Computed values

YZrSe2 [R-3m, rhombohedral]; r²SCAN; total magnetic moment: 0.00 μB/formula unit
Fe2Tl2F7 [Imma, orthorhombic]; PBE+U (remark: another spin order may be lower); total magnetic moment: 1.00 μB per formula unit
CeTeO5 [C2/c, monoclinic]; HSE06; net magnetic moment per f.u.: 0.00 μ_B
TaCoSi [Pnma, orthorhombic]; r²SCAN; net magnetic moment per f.u.: 0.00 μ_B
KAgPdF6 [I-4, tetragonal]; r²SCAN; total magnetic moment per formula unit: 0.00 μB
Rb3AgSi4 [Pmmn]; r²SCAN; net magnetic moment per f.u.: 0.00 μ_B
CsBa2Sr2Ca2H5S4 [I4/mmm, tetragonal]; r²SCAN; magnetic moment per formula unit: 0.00 μB
Ti3GaO6 [R3, rhombohedral]; PBEsol (remark: another spin order may be lower); total magnetic moment per formula unit: 0.65 μB
Sr3CaB8O16 [Pba2, orthorhombic]; r²SCAN; magnetic moment per formula unit: 0.00 μB
Mn2CuIn3 [P4/mmm, tetragonal]; PBEsol (remark: another spin order may be lower); net magnetic moment per f.u.: 6.04 μ_B
Li8AsCl5 [C2/m, monoclinic]; r²SCAN+rVV10; total spin moment: 0.00 μB per formula unit
Y8ZrN6 [R-3, rhombohedral]; r²SCAN; magnetic moment: 0.00 μB per formula unit